DFT results

DFT (r2SCAN) predicts that LiBeSi3N5 (space group P21, no. 4) has a cell volume of 180.2 Å³ and a number of formula units Z of 2.
DFT (PBEsol) gives ordered In0.75Ga0.25Te (space group I422, no. 97) a cell volume (16 atoms) of 471.1 Å³.